Simulation summary

| crystal | symmetry | system | method | remark | result |
|---|---|---|---|---|---|
| Bi2CoSnO6 | P21/c | - | r2SCAN+U | - | magnitude of the Co quadrupole coupling constant 101 MHz; position of the highest-frequency peak in the cobalt NQR spectrum 21.3 MHz; Sn-site V_zz 2.01 ×10²¹ V/m²; Sn-site field-gradient asymmetry parameter 0.61 |
| Li2TlLaO4 | I-42m | - | r2SCAN shifted to the HSE06 gap | - | zero-frequency electronic refractive index 2.08; optical dielectric constant 4.31; refractive index at 589 nm 2.16; double refraction at long wavelengths 0.006; optical birefringence at 589 nm 0.009; Abbe number (ν_d) 17 |
| C3H3InO6 | P63 | O vacancy, site 6c at 0.15 0.54 0.93 | r2SCAN+rVV10 with HSE06 band edges | further charges may be stable | zero-phonon line for electron capture in charge state +2 4.03 eV |
| MgInCrSe4 | Imma | neutral vacant In site (VIn), In-rich | r2SCAN | - | formation energy 4.4 eV |
| TiSn3O8 | Immm | - | r2SCAN | - | optical dielectric constant 4.66; ε_ionic 15.3; real part of the refractive index 2.16; Δn 0.169; electronic zero-frequency reflectivity R(0) 0.135; high-frequency polarizability α_∞ 18.4 Å³ per formula unit |
| La2MnO2Se2 | Cmc21 | - | HSE06 | - | calculated E_g^dir 2.69 eV |
| CsK2HgCl5 | Immm | - | r2SCAN+rVV10 | - | splitting of the top two valence bands 0.29 eV |
| La2Mg4IrPt | Amm2 | - | r2SCAN | - | lightness in the CIE L*a*b* color space 78; CIE 1976 a* coordinate 0.00; color parameter b* 2; chroma C* 2 |
| MoP2 | Cmc21 | Ag at the Mo position (AgMo), 25% Ag doping | HSE06 | - | N(E) within ~0.4 eV of E_F 0.230 states/eV per atom |
| Sc2C | P-3m1 | - | LDA | - | V/N 17 Å^3/atom |
| In(101) on HfSi2(111) (C49 structure) | - | - | r2SCAN+rVV10 | - | W_sep 1.40 J/m2; work of adhesion W_ad (at most 2γ_metal) 1.03 J/m2; contact angle 0 °; interfacial distance 2.02 Å |
| Fm-3m Pd(111)/C2/c CaGa4O7(100) interface | - | - | r2SCAN+rVV10 | - | smallest cross-interface atomic separation 2.06 Å; interface dipole potential -0.46 eV |
| Ru2GaGe | P4/mmm | - | r2SCAN | - | Ru 4d electron count per atom (filled states) 7.5; occupied Ru 4d band center relative to the Fermi level -2.28 eV; Ga 4s electron count per atom (filled states) 1.0; occupied Ga 4s band center relative to the Fermi level -7.54 eV; Ga 4p electron count per atom (filled states) 2.0; occupied Ga 4p band center relative to the Fermi level -4.15 eV |
| PrPa2O6 | Immm | - | r2SCAN | - | shear modulus 88 GPa; Young modulus 230 GPa |
| NH4FeMo2O8 | Pnma | - | HSE06 | - | calculated E_g^dir 3.83 eV |
| BeZnSeTe | Pmm2 | -2% (010) biaxial strain | r2SCAN | - | static k value 9 |